1. silver gallium telluride in P-4m2, hole-type charge carriers: HSE06 + spin-orbit coupling highest power factor over relaxation time (with a coefficient of at least 100 microvolt per K, 300 K) 3.7 ×10¹⁰ W/(m K² s), highest power factor over relaxation time (with a coefficient of at least 100 microvolt per K, 600 K) 18 ×10¹⁰ W/(m K² s)
2. Pt4 Rh4 V1 in I4/mmm: r²SCAN calculated band gap 0.00 eV
3. MnVRh2 in P4/mmm, 2 + 2 superlattice: GGA-PBEsol (remark: not the ground state) density 10.14 g/cm³, mean distance to the nearest neighbour 2.600 Å, lattice constant a 2.655 Å, lattice constant c 14.48 Å, mean distance from V to its 12 nearest neighbours 2.638 Å, mean distance from Mn to its 12 nearest neighbours 2.609 Å
4. CuNi3O4 in Cmmm: HSE calculated band gap 2.47 eV
5. CsNaP3 in Fmmm: r²SCAN+rVV10 energy of formation -0.49 eV/atom
6. InGa2N3 in Cmc21, holes: HSE06 + spin-orbit coupling Seebeck coefficient at 300 K (doping 1e+18 per cm³) 603 μV/K, Seebeck coefficient at 300 K (doping 1e+19 per cm³) 406 μV/K, Seebeck coefficient at 300 K (doping 1e+20 per cm³) 220 μV/K, Seebeck coefficient at 300 K (doping 1e+21 per cm³) 77 μV/K
7. Al1 C2 Hf4 O1 in P-6m2: r²SCAN electrons per atom (filled shells, O 2p) 4.9, band centre from the Fermi level (filled shells, O 2p) -6.61 eV
8. Fr2 Pa1 Po3 in C2/m: r²SCAN+rVV10 nearest neighbours (Pa–Po) 3.20 Å, nearest neighbours (Fr–Po) 3.72 Å